Calculated properties

At the r²SCAN level, monoclinic La$_{4}$Y$_{2}$C$_{3}$Se$_{3}$ in C2/m shows a unit cell volume (24 atoms) of 560.5 Å³ and a volume per atom of 23.35 Å³.